Calculated properties

Crystal & Symmetry & Case & Theory & Width of the defect's emission band at half its height, at 300 K [eV] & Defect's Huang-Rhys factor \\
\hline
monoclinic GeNb$_2$O$_6$ & C2/c & Hf-for-Nb substitution & the study of a defect (r2SCAN, along one configuration coordinate) & 0.59 & 14.6 \\